Calculated properties

Within r2SCAN+rVV10, Ag₂SnSe₂S(310) surface (space group No. 36) (slab: large) is found to have a H adsorption energy with the functional used in this calculation of 0.32 eV.